Calculated properties

Y2SbSe (space group Pmmn) by r2SCAN+rVV10 => plasma energy ħω_p 4.24 eV, rms band velocity at the Fermi level 7.16 ×10⁵ m/s, ρ·λ 20.3 ×10⁻¹⁶ Ω m², minimum plasma frequency 3.73 eV, largest principal plasma frequency 4.68 eV, resistivity × MFP along the best axis 17.1 ×10⁻¹⁶ Ω m²
Nb5Ir4Au (space group P4/mmm) by r2SCAN => plasma energy ħω_p 6.14 eV, rms band velocity at the Fermi level 5.46 ×10⁵ m/s, ρ·λ 7.56 ×10⁻¹⁶ Ω m², minimum plasma frequency 4.59 eV, largest principal plasma frequency 6.78 eV, resistivity × MFP along the best axis 6.12 ×10⁻¹⁶ Ω m²
BiBa<sub>2</sub>As<sub>2</sub> (space group Cmmm, No. 65) by r2SCAN+rVV10 => plasma energy ħω_p 3.22 eV, rms band velocity at the Fermi level 6.02 ×10⁵ m/s, ρ·λ 31.3 ×10⁻¹⁶ Ω m², minimum plasma frequency 2.76 eV, largest principal plasma frequency 3.88 eV, resistivity × MFP along the best axis 24.8 ×10⁻¹⁶ Ω m²
Ga<sub>4</sub>CuRh<sub>5</sub> (space group P4/mmm, No. 123) by r2SCAN => plasma energy ħω_p 4.19 eV, rms band velocity at the Fermi level 5.49 ×10⁵ m/s, ρ·λ 17.1 ×10⁻¹⁶ Ω m², minimum plasma frequency 3.48 eV, largest principal plasma frequency 4.50 eV, resistivity × MFP along the best axis 14.8 ×10⁻¹⁶ Ω m²
Ga<sub>3</sub>InAg<sub>4</sub> (space group Imm2, No. 44) by r2SCAN => plasma energy ħω_p 6.75 eV, rms band velocity at the Fermi level 9.88 ×10⁵ m/s, ρ·λ 11.3 ×10⁻¹⁶ Ω m², minimum plasma frequency 5.57 eV, largest principal plasma frequency 7.51 eV, resistivity × MFP along the best axis 9.17 ×10⁻¹⁶ Ω m²
Ga<sub>3</sub>Ni<sub>4</sub>MgLa<sub>2</sub> (space group P-4m2, No. 115) by r2SCAN => plasma energy ħω_p 3.99 eV, rms band velocity at the Fermi level 3.82 ×10⁵ m/s, ρ·λ 12.5 ×10⁻¹⁶ Ω m², minimum plasma frequency 3.01 eV, largest principal plasma frequency 4.41 eV, resistivity × MFP along the best axis 10.0 ×10⁻¹⁶ Ω m²
Ni<sub>3</sub>O<sub>4</sub> (space group Fd-3m, No. 227) by r2SCAN+U => plasma energy ħω_p 2.82 eV, rms band velocity at the Fermi level 2.67 ×10⁵ m/s, ρ·λ 18.4 ×10⁻¹⁶ Ω m², transport spin polarization P<sub>t</sub> 100 %
Pt6CuAl (space group P4/mmm) by r2SCAN => plasma energy ħω_p 5.98 eV, rms band velocity at the Fermi level 4.46 ×10⁵ m/s, ρ·λ 6.80 ×10⁻¹⁶ Ω m², minimum plasma frequency 5.88 eV, largest principal plasma frequency 6.04 eV, resistivity × MFP along the best axis 6.73 ×10⁻¹⁶ Ω m²